First-principles data

Compound	Symmetry	Functional	Remark	Result
Cu2GeS2Te	Cm	r2SCAN meta-GGA	-	conventional cell volume 250.3 Å³; number of formula units Z 2
InGaSSe2	Cc	DFT-LDA	-	conventional cell volume (20 atoms) 578.1 Å³; volume per atom 28.90 Å³
Ni2In2O5	P-1	r2SCAN+U	-	conventional cell volume (54 atoms) 615.1 Å³
MnFe2Co	P-6m2	DFT (PBE)	doubtful	conventional cell volume (Z = 1) 42.35 Å³; volume per atom 10.59 Å³
MnP-type PtGe	Pnma	revPBE	-	conventional cell volume (Z = 4) 137.0 Å³
ilmenite-type LiTaO3	R-3	r2SCAN+D3(BJ)	-	conventional cell volume (hexagonal axes) 329.6 Å³; number of atoms in the cell 30
SrPtIn2	Cmcm	r2SCAN+rVV10	-	conventional cell volume 385.6 Å³; number of formula units Z 4
BaSO3	P21/m	DFT (PBEsol)	-	conventional cell volume 159.1 Å³; number of atoms in the cell 10